{"formula": "VGe2", "sg": "P6222", "xc": "MS2", "volume of the conventional unit cell (Z = 3) [Å³]": 128.8}
{"formula": "InAl4NAs4", "sg": "Imm2", "xc": "PBE0+SOC", "cell volume [Å³]": 409.1, "number of formula units Z": 2, "volume per atom [Å³]": 20.46}
{"formula": "Sc2Nb2Al3GaSb4", "sg": "Cm", "xc": "MACE-MPA-0 (machine-learned potential)", "unit cell volume [Å³]": 478.1, "number of formula units Z": 2, "volume per atom [Å³]": 19.92}
{"formula": "enargite-type copper(I) tetrathiophosphate", "xc": "vdW-DF2", "cell volume V (16 atoms) [Å³]": 311.0, "volume per atom [Å³]": 19.44}
{"formula": "ordered Mg0.25Cd0.75At2", "sg": "I-42m", "xc": "LDA", "volume of the conventional unit cell (24 atoms) [Å³]": 993.9, "volume per atom [Å³]": 41.41}
{"formula": "BaIrNiAs2", "sg": "I-4m2", "xc": "r²SCAN", "cell volume V (10 atoms) [Å³]": 209.3, "volume per atom [Å³]": 20.93}
{"formula": "Ge4S3Te", "sg": "R3m", "xc": "LDA+U", "cell volume V (hexagonal axes) [Å³]": 552.4, "number of formula units Z": 3}
{"formula": "Pb6TiO8", "sg": "P21", "xc": "r²SCAN", "unit cell volume [Å³]": 591.0, "number of formula units Z": 2}